Simulation summary

r²SCAN run on monoclinic La2Mn2Ge2N [C2/m] finished: zz component of the La electric-field-gradient tensor in its principal axis system = 5.18 ×10²¹ V/m², La quadrupolar asymmetry parameter ηQ = 0.99, absolute value of the nuclear quadrupole coupling constant of lanthanum = 25.8 MHz, highest nuclear quadrupole resonance frequency of lanthanum = 4.94 MHz, zz component of the Mn electric-field-gradient tensor in its principal axis system = -4.29 ×10²¹ V/m², Mn quadrupolar asymmetry parameter ηQ = 0.13
r²SCAN run on Cu3SbSe4 [I-42m] finished: zz component of the Sb electric-field-gradient tensor in its principal axis system = 0.44 ×10²¹ V/m², Sb quadrupolar asymmetry parameter ηQ = 0.00, absolute value of the nuclear quadrupole coupling constant of antimony = 5.75 MHz, highest nuclear quadrupole resonance frequency of antimony = 1.73 MHz, zz component of the Se electric-field-gradient tensor in its principal axis system = 34.4 ×10²¹ V/m², Se quadrupolar asymmetry parameter ηQ = 0.07
r²SCAN run on Y2Ag3ScS6 [C2/m] finished: zz component of the Y electric-field-gradient tensor in its principal axis system = 3.41 ×10²¹ V/m², Y quadrupolar asymmetry parameter ηQ = 0.06, zz component of the Sc electric-field-gradient tensor in its principal axis system = -0.90 ×10²¹ V/m², Sc quadrupolar asymmetry parameter ηQ = 0.30, absolute value of the nuclear quadrupole coupling constant of scandium = 4.77 MHz, highest nuclear quadrupole resonance frequency of scandium = 1.01 MHz
r²SCAN run on monoclinic LaPdScSe3 [P21/m] finished: zz component of the La electric-field-gradient tensor in its principal axis system = 6.20 ×10²¹ V/m², La quadrupolar asymmetry parameter ηQ = 0.49, absolute value of the nuclear quadrupole coupling constant of lanthanum = 30.9 MHz, highest nuclear quadrupole resonance frequency of lanthanum = 6.45 MHz, zz component of the Sc electric-field-gradient tensor in its principal axis system = 0.90 ×10²¹ V/m², Sc quadrupolar asymmetry parameter ηQ = 0.95
r²SCAN run on hexagonal Sc3C2Sb [P63/mmc] finished: zz component of the C electric-field-gradient tensor in its principal axis system = 0.30 ×10²¹ V/m², C quadrupolar asymmetry parameter ηQ = 0.00, zz component of the Sb electric-field-gradient tensor in its principal axis system = -47.6 ×10²¹ V/m², Sb quadrupolar asymmetry parameter ηQ = 0.00, absolute value of the nuclear quadrupole coupling constant of antimony = 625 MHz, highest nuclear quadrupole resonance frequency of antimony = 188 MHz
r²SCAN+rVV10 run on orthorhombic CsGd2CuTeS3 [Cmcm] finished: zz component of the Te electric-field-gradient tensor in its principal axis system = -7.39 ×10²¹ V/m², Te quadrupolar asymmetry parameter ηQ = 0.15
r²SCAN run on orthorhombic Y2Rh4In3 [Cmce] finished: zz component of the Y electric-field-gradient tensor in its principal axis system = 6.90 ×10²¹ V/m², Y quadrupolar asymmetry parameter ηQ = 0.01
r²SCAN run on hexagonal La3Pd13B2 [P6/mmm] finished: zz component of the B electric-field-gradient tensor in its principal axis system = -0.59 ×10²¹ V/m², B quadrupolar asymmetry parameter ηQ = 0.00, absolute value of the nuclear quadrupole coupling constant of boron = 0.578 MHz, highest nuclear quadrupole resonance frequency of boron = 0.289 MHz
r²SCAN run on cubic Na14Ba14CaN6 [Fm-3m] finished: zz component of the Ca electric-field-gradient tensor in its principal axis system = 0.00 ×10²¹ V/m², zz component of the N electric-field-gradient tensor in its principal axis system = -1.93 ×10²¹ V/m², N quadrupolar asymmetry parameter ηQ = 0.00, absolute value of the nuclear quadrupole coupling constant of nitrogen = 0.953 MHz, highest nuclear quadrupole resonance frequency of nitrogen = 0.715 MHz
r²SCAN run on orthorhombic Sr2Au4In5 [Immm] finished: zz component of the Sr electric-field-gradient tensor in its principal axis system = 6.02 ×10²¹ V/m², Sr quadrupolar asymmetry parameter ηQ = 0.40, absolute value of the nuclear quadrupole coupling constant of strontium = 44.4 MHz, highest nuclear quadrupole resonance frequency of strontium = 7.30 MHz
r²SCAN run on rhombohedral Ti2SnP [R3m] finished: zz component of the Sn electric-field-gradient tensor in its principal axis system = -24.7 ×10²¹ V/m², Sn quadrupolar asymmetry parameter ηQ = 0.00, zz component of the P electric-field-gradient tensor in its principal axis system = 0.35 ×10²¹ V/m², P quadrupolar asymmetry parameter ηQ = 0.00
r²SCAN run on monoclinic Ca2Au7Ge2 [C2/m] finished: zz component of the Ca electric-field-gradient tensor in its principal axis system = 2.41 ×10²¹ V/m², Ca quadrupolar asymmetry parameter ηQ = 0.48, absolute value of the nuclear quadrupole coupling constant of calcium = 2.38 MHz, highest nuclear quadrupole resonance frequency of calcium = 0.497 MHz, zz component of the Ge electric-field-gradient tensor in its principal axis system = 2.32 ×10²¹ V/m²